Formula, Symmetry, Case, Functional, Result
Mg5Ag3In, P63/mcm, -, DFT-r2SCAN, mean Mg Bader volume 7.1 Å3; mean Ag Bader volume 38.1 Å3; mean In Bader volume 26.9 Å3
TiVFe6, P4/mmm, (110) surface plane, DFT-r2SCAN, surface energy σ 2.64 J/m²